Simulation summary

Within r²SCAN+rVV10, rhombohedral Br₈Ca₃Sn (R-3m) is found to have a mean Bader charge (Ca) of 1.56 e, a mean Bader charge (Sn) of 1.19 e and a mean Bader charge (Br) of -0.73 e.
Within HSE06 hybrid DFT, a vacancy on the sulfur sublattice in monoclinic S₂TeZn₃ (Cc) (site at 0.4 0.26 0.64, multiplicity 4, Wyckoff letter a) is found to have a transition level above valence band (+2/0) of 1.21 eV, a transition level below conduction band (+2/0) of 1.37 eV, a transition level above valence band (0/-2) of 2.08 eV and a transition level below conduction band (0/-2) of 0.50 eV.